{"compound": "In7As3Sb4", "space_group": "Cm", "system": "neutral In-on-As antisite (site 2 of 3), 42-atom cell, from the pure elements", "method": "r2SCAN+D4", "remark": "doubtful: it includes the strain energy of another functional's geometry", "defect formation enthalpy ΔHf [eV]": 1.8}
{"compound": "hexagonal intermetallic Zr6PtSn2", "space_group": "P-62m", "method": "DFT-r2SCAN", "Im ε_inter at ħω = 3 eV": 13, "Im ε_inter at ħω = 5 eV": 8.9}
{"compound": "CuAu-I ordered In0.5Ga0.5As", "space_group": "P-4m2", "system": "hydrogen–silicon defect pair (H_i–Si_Ga), an ordered alloy", "method": "DFT-HSE06", "binding energy Eb (isolated defects minus complex) for Fermi energy at mid-gap [eV]": -0.13, "binding energy Eb (isolated defects minus complex) for Fermi energy at the conduction band edge [eV]": 0.50, "binding energy Eb (isolated defects minus complex) for neutral defects [eV]": 0.50}
{"compound": "hexagonal C6N6O3", "space_group": "P63/m", "system": "at 1 GPa", "method": "MACE-MPA-0+D3(BJ) (machine-learned potential)", "remark": "doubtful: it relaxed to a cell whose proportions differ from the given one's by over 8%", "min. optical phonon freq. at Γ (imag. as negative) [cm⁻¹]": 52.93}